Simulation summary

compound  space group  system  method  remark  result
In3Ru  P4_2/mnm  p-type conduction  r2SCAN + SOC  The undoped crystal's own electrons and holes change the coefficient by 10 μV/K or more up to 10¹⁹ per cm³ at 600 K and up to 10²⁰ at 900 K, and the second set's often at heavier doping and lower temperature too. Those values hang on the gap, and on giving electrons and holes the same relaxation time. HSE06 gives these bands a gap of 0.56 eV  Seebeck coefficient at 900 K (doping 1e+18 per cm³) 170 μV/K; Seebeck coefficient at 900 K (doping 1e+19 per cm³) 194 μV/K; Seebeck coefficient at 900 K (doping 1e+20 per cm³) 257 μV/K; Seebeck coefficient at 900 K (doping 1e+21 per cm³) 136 μV/K
La3MgN  Pm-3m  (210) surface  DFT (PBEsol)  -  surface energy 1.0 J/m2
IrSr2O5(100) slab  Pnma  terminated by SrO2 (out of SrIrO2), with O, Ir (out of SrIrO2) and O beneath  r2SCAN meta-GGA  -  outer atoms move out from slab middle (Sr) -0.26 Å; outer atoms move out from slab middle (O) -0.24 Å
SrBa4O5  I4/m  -  r2SCAN meta-GGA  -  strongest infrared line 125 cm-1; strongest infrared line's intensity 3209 km/mol; total infrared intensity 7284 km/mol; highest polar longitudinal frequency 421 cm-1
tetragonal BaTiO3(100) with a tetragonal Ba2PbO4(001) overlayer  -  -  r2SCAN+rVV10 with HSE06 band edges  -  valence offset (film less substrate) -0.505 eV; conduction offset (film less substrate) -1.38 eV
GdTeAt  Pmmn  -  r2SCAN+rVV10  -  energy above hull 4 meV/atom; density 6.82 g/cm³; formation energy with spin-orbit coupling -1.428 eV/atom
ordered Mg2Sn0.5Si0.5O4  F-43m  -  rigid-ion Morse (force field)  -  bulk modulus 149 GPa
YbLiAs(001) slab  Pnma  Li-terminated, with As beneath  r2SCAN meta-GGA  -  tensile surface stress averaged over directions 1.2 N/m